Calculated properties

Formula; Functional; Remark; Result
CdS0.3125Se0.4375Te0.25–Zn0.3125Mg0.6875Se0.4375Te0.5625 heterointerface (substrate: GaSb(001)); HSE06+SOC; -; "conduction band offset Ec(Zn0.3125Mg0.6875Se0.4375Te0.5625) − Ec(CdS0.3125Se0.4375Te0.25) 1.075 eV; valence band offset Ev(CdS0.3125Se0.4375Te0.25) − Ev(Zn0.3125Mg0.6875Se0.4375Te0.5625) 0.169 eV; computed bandgap of CdS0.3125Se0.4375Te0.25 1.248 eV; computed bandgap of Zn0.3125Mg0.6875Se0.4375Te0.5625 2.491 eV"
PbSnO3–PbZrO3 heterointerface (substrate: PbSnO3(001)); a dielectric-dependent hybrid+SOC; this method failed a lab check: barrier for electrons; conduction band offset Ec(PbZrO3) − Ec(PbSnO3) 0.764 eV
InAs–AlSb0.875As0.125 heterointerface (substrate: InAs(001)); HSE06+SOC; -; "conduction band offset Ec(AlAs0.125Sb0.875) − Ec(InAs) 1.354 eV; valence band offset Ev(InAs) − Ev(AlAs0.125Sb0.875) -0.157 eV; computed bandgap of InAs 0.300 eV; computed bandgap of AlSb0.875As0.125 1.497 eV"
Ba0.5Sr0.5Hf0.75Sn0.25O3–Pb0.5Sr0.5SnO3 heterointerface (substrate: Ba0.5Sr0.5Hf0.75Sn0.25O3(001)); a dielectric-dependent hybrid+SOC; this method failed a lab check: barrier for electrons; conduction band offset Ec(Sr0.5Pb0.5SnO3) − Ec(Ba0.5Sr0.5Hf0.75Sn0.25O3) -2.433 eV
Ge0.375Si0.625–Ge0.8125Si0.1875 heterointerface (substrate: Si0.75Ge0.25(001)); HSE06+SOC; -; "conduction band offset Ec(Si0.1875Ge0.8125) − Ec(Si0.625Ge0.375) 0.174 eV; valence band offset Ev(Si0.625Ge0.375) − Ev(Si0.1875Ge0.8125) -0.458 eV; computed bandgap of Ge0.375Si0.625 0.976 eV; computed bandgap of Ge0.8125Si0.1875 0.692 eV"
Si–Ge0.5625Si0.4375 heterointerface (substrate: Si(110)); HSE06+SOC; -; "conduction band offset Ec(Si0.4375Ge0.5625) − Ec(Si) 0.123 eV; valence band offset Ev(Si) − Ev(Si0.4375Ge0.5625) -0.606 eV; computed bandgap of Si 1.123 eV; computed bandgap of Ge0.5625Si0.4375 0.640 eV"
In0.25Ga0.75As0.25Sb0.75/GaSb on GaSb(001); HSE06+SOC; -; "conduction band offset Ec(GaSb) − Ec(In0.25Ga0.75As0.25Sb0.75) 0.331 eV; valence band offset Ev(In0.25Ga0.75As0.25Sb0.75) − Ev(GaSb) -0.065 eV; computed bandgap of In0.25Ga0.75As0.25Sb0.75 0.323 eV; computed bandgap of GaSb 0.589 eV"
Al0.75In0.25As–InP heterointerface (substrate: InP(110)); HSE06+SOC; -; "conduction band offset Ec(InP) − Ec(In0.25Al0.75As) -0.471 eV; valence band offset Ev(In0.25Al0.75As) − Ev(InP) 0.143 eV; computed bandgap of Al0.75In0.25As 1.713 eV; computed bandgap of InP 1.384 eV"